Calculated properties

Crystal & Space group & Theory & Result \\
\hline
Ca2HgZn3O6 & P3m1 & r2SCAN meta-GGA & cell volume 173.7 Å³; number of formula units Z 1; volume per atom 14.47 Å³ \\
beta-beryllium monoxide & - & r2SCAN meta-GGA & cell volume (8 atoms) 57.12 Å³ \\
orthorhombic CrCuSrF6 & P212121 & r2SCAN+U & cell volume 488.2 Å³; number of formula units Z 4 \\
rhombohedral Cr3MnMg2S8 & R-3m & r2SCAN meta-GGA & cell volume (hexagonal axes) 797.2 Å³; number of atoms in the cell 42 \\
rhombohedral CuInO2 (copper indium oxide) & R3m & MACE-MPA-0 (machine-learned potential) & cell volume (hexagonal axes, 12 atoms) 171.3 Å³ \\
Cd4STe3 & Pmn21 & Stillinger-Weber (force field) & cell volume 503.4 Å³; number of formula units Z 2; volume per atom 31.46 Å³ \\
alpha-quartz-type aluminium orthophosphate & - & r2SCAN meta-GGA & cell volume (Z = 3) 232.9 Å³; volume per atom 12.94 Å³ \\
tetragonal Ga4AsP2Sb & I-4 & DFT (PBEsol) & cell volume 361.7 Å³; number of formula units Z 2 \\
rhombohedral MgLuLiSe3 & R3m & r2SCAN+rVV10 & cell volume (hexagonal axes, 18 atoms) 418.5 Å³ \\
KRuO3 & P4/mmm & HSE06 hybrid DFT & cell volume (5 atoms) 56.92 Å³; volume per atom 11.38 Å³ \\
monoclinic InLu3Te5 & P21/m & r2SCAN+rVV10 & cell volume (18 atoms) 585.5 Å³ \\
monoclinic Zn3Cd3S2Te4 & Pm & Stillinger-Weber (force field) & cell volume 334.9 Å³; number of atoms in the cell 12 \\